When monoclinic AgAsO₃ (C2/m) is calculated with GW (G0W0 from HSE06), the calculated direct band gap is 2.600 eV.

We ran DFT-HSE06 on InAl2P2As (I-4m2) (-1.2% uniaxial strain along [110]) and found that its calculated direct band gap is 2.480 eV.

When rhombohedral In₃GaAsSb₃ (R3m) is calculated with HISS, the calculated direct band gap is 0.269 eV.

When cubic CaLa₂O₄ (Fd3̄m) is calculated with DFT-HSE06, the calculated direct band gap is 5.364 eV, the Hill-averaged shear modulus GH is 39.84 GPa, the Young's modulus (Voigt–Reuss–Hill average) is 105.1 GPa, the elastic stiffness constant C11 is 141.6 GPa, the elastic stiffness constant C12 is 73.96 GPa and the elastic stiffness constant C44 is 44.43 GPa.

When tetragonal ytterbium orthoarsenate (I4₁/amd) (+3% uniaxial strain along [001]) is calculated with HSE12 (remark: 4f levels left out), the calculated direct band gap is 6.373 eV.

When cubic Cs₃TeH (Pm3̄m) is calculated with DFT (LDA), the calculated direct band gap is 2.064 eV.

When tetragonal CsCuI₂ (P4/nmm) is calculated with DD-r2SCANH, the calculated direct band gap is 3.447 eV.

We ran DFT-r2SCAN on trigonal CdAgCl₃ (P3̄1m) and found that its calculated direct band gap is 2.832 eV.

When trigonal Mg₂Cd₄S₃Se₃ (P3m1) (at 1.5 GPa) is calculated with PBEsol+D3, the calculated direct band gap is 1.318 eV.

We ran optPBE-vdW on orthorhombic magnesium zirconium trioxide (Imma) and found that its calculated direct band gap is 3.120 eV.

We ran M06-2X on rhombohedral KAlSbH (R3m) and found that its calculated direct band gap is 4.523 eV.

When Cd4Hg4Se7Te (Pmm2) is calculated with DFT-HSE06, the calculated direct band gap is 0.460 eV.